Calculated properties

| formula | space group | method | remark | ΔE$_{mix}$ vs. I41/a ZrGeO$_4$ and I41/a TiGeO$_4$ [meV/atom] |
|---|---|---|---|---|
| ZrTiGe$_2$O$_8$ | I$\bar{4}$, #82 | DFT-HSE06 | doubtful: it includes the strain energy of another functional's geometry | 18.69 |